DFT results

P4/mmm FePt(001) grown on Pnma MoO3(100) by r2SCAN+rVV10 → shortest distance across the interface 1.97 Å, interface dipole -2.08 eV
Fm-3m Au(111) grown on P21/c SrBiO3(011) by r2SCAN+rVV10 → shortest distance across the interface 2.23 Å, interface dipole 1.64 eV
P42/mnm RuO2(110) grown on P21/c La2SiO5(010) by r2SCAN+rVV10 → shortest distance across the interface 1.96 Å, interface dipole 0.80 eV
Fm-3m Au(100) grown on Fm-3m CrN(100) by r2SCAN+rVV10 → shortest distance across the interface 2.41 Å, interface dipole 1.32 eV
Pnma ZrPtGe(001) grown on Fm-3m CdO(100) by r2SCAN+rVV10 → shortest distance across the interface 2.01 Å, interface dipole 0.40 eV
P6/mmm YSi2(10-11) on Pbca HfO2(010) by r2SCAN+rVV10 → shortest distance across the interface 2.20 Å, interface dipole 0.09 eV
P63/mmc Sm(0001) grown on R3m GeTe(11-20) by r2SCAN+rVV10 → shortest distance across the interface 2.83 Å, interface dipole -0.96 eV
Cmcm AgCuS(110) grown on Fd-3m C(100), lattice match 2 by r2SCAN+rVV10 → shortest distance across the interface 1.89 Å, interface dipole -0.476 eV
Pnnm PtGe2(010) grown on F-43m GaP(110) by r2SCAN+rVV10 → shortest distance across the interface 2.32 Å, interface dipole -0.379 eV
R-3m Ti5Al2C3(0001) on Pnma Bi2S3(100) by r2SCAN+rVV10 → shortest distance across the interface 2.36 Å, interface dipole 0.559 eV
P63/mmc C(0001) grown on F-43m GaN(110) by r2SCAN+rVV10 → shortest distance across the interface 3.11 Å, interface dipole -0.45 eV
I-42d AgGaS2(101) grown on I-42d MgSiAs2(101), lattice match 2 by r2SCAN+rVV10 → minimum film–substrate interatomic distance 2.40 Å
P21/m HfTe3(001) grown on R-3m GaGeTe(0001) by r2SCAN+rVV10 → shortest distance across the interface 3.89 Å, interface dipole 0.331 eV
Pm-3m YZn(100) on Fm-3m BaTe(100) by r2SCAN+rVV10 → shortest distance across the interface 3.45 Å, interface dipole 0.640 eV
P63/mmc Ru(0001) grown on Fm-3m Li2S(111) by r2SCAN+rVV10 → shortest distance across the interface 2.54 Å, interface dipole 2.83 eV
I4/mmm ZrH2(101) on P63mc CdSe(10-10) by r2SCAN+rVV10 → shortest distance across the interface 2.42 Å, interface dipole -1.02 eV
Pm-3m FeRh(100) grown on Fm-3m SrS(100) by r2SCAN+rVV10 → shortest distance across the interface 2.70 Å, interface dipole 1.85 eV
Fm-3m Co2MnAl(110) grown on F-43m AlP(110) by r2SCAN+rVV10 → shortest distance across the interface 2.27 Å, interface dipole 0.32 eV
P63/mmc Mo2GaC(0001) grown on P63/mmc SrAgP(10-10) by r2SCAN+rVV10 → shortest distance across the interface 2.38 Å, interface dipole 1.15 eV
Fddd BaAu2P4(001) grown on F-43m CdTe(110) by r2SCAN+rVV10 → shortest distance across the interface 2.53 Å
Fm-3m Pt(111) grown on Pbcm PbO(100) by r2SCAN+rVV10 → shortest distance across the interface 2.74 Å, interface dipole 2.15 eV
Fm-3m Al(100) grown on P42/mnm GeO2(100) by r2SCAN+rVV10 → shortest distance across the interface 1.72 Å, interface dipole -1.23 eV
Fm-3m Al(100) grown on Fm-3m MnSe(100) by r2SCAN+rVV10 → shortest distance across the interface 2.68 Å, interface dipole 0.597 eV
Pnma PtSi(100) on Pn-3m SiC2N4(111) by r2SCAN+rVV10 → shortest distance across the interface 1.73 Å